Compound	Space group	Case	Method	Result
hexagonal GaGeMn6	P-6m2, no. 187	-	DFT-PBEsol	elastic stiffness coefficient c13 128.8 GPa; elastic stiffness coefficient c33 390.1 GPa; elastic stiffness coefficient c44 44.91 GPa; largest local magnetic moment (spin contribution) 1.302 Bohr magnetons; Hill-averaged Poisson ratio 0.409; polycrystalline P-wave velocity 5.543 km/s
cubic calcium indate	Fd-3m, no. 227	oxygen self-interstitial, in the growth that favours it most	r²SCAN with HSE06 band edges	E_f(q = +1, E_F = E_VBM) 1.22 eV; E_f(q = 0, E_F = E_VBM) 2.11 eV; E_f(q = -1, E_F = E_VBM) 4.93 eV; E_f(q = -2, E_F = E_VBM) 7.87 eV